## MnNaRb2F6 [I4/mmm], start: r²SCAN
spin-polarised G0W0 from r2SCAN (with r2SCAN+U's spin-orbit coupling added) results
band gap by G0W0 from r2SCAN with spin-orbit coupling: 4.84 eV
splitting of the conduction edge between the spins by G0W0 from r2SCAN with spin-orbit coupling: 1.68 eV
margin from the conduction edge up to the lowest empty d level by G0W0 from r2SCAN with spin-orbit coupling: 0.00 eV